Formula & Space group & Theory & Result \\
\hline
Pb₂HfO₆ & No. 14 & r²SCAN+rVV10 & unit cell volume (36 atoms) 457.2 Å³ \\
CuAu-ordered CuInS2 & P-4m2 & r²SCAN & volume of the conventional unit cell 84.88 Å³; number of formula units Z 1; volume per atom 21.22 Å³ \\
BaErAgSe₃ & No. 63 & r²SCAN+rVV10 & cell volume V 630.2 Å³; number of formula units Z 4 \\
Zr₂V₆PbO₁₈ & No. 2 & PBE+U & conventional cell volume 312.7 Å³; number of atoms in the cell 27 \\
ZrCuIn & No. 216 & GGA-PBE & cell volume (12 atoms) 243.0 Å³ \\
LaNi₅Sn & No. 194 & GGA-PBE & volume of the conventional unit cell (Z = 4) 420.0 Å³; volume per atom 15.00 Å³ \\
BaGeSi₅N₈ & No. 8 & HSE & volume of the conventional unit cell (Z = 2) 367.2 Å³ \\
WMoPt₂ & No. 47 & GGA-PBEsol & unit cell volume 59.98 Å³; number of formula units Z 1 \\